rhombohedral Al6Ag in No. 148 by LDA -> volume 15.9 Å³ per atom
BiZnAsBr2 in Pm by r2SCAN+D4 -> volume 31.9 Å³ per atom
triclinic MoSI in No. 2 by r2SCAN -> volume 25.0 Å³ per atom
orthorhombic ScSeCl in No. 59 by r2SCAN+D4 -> volume 24.9 Å³ per atom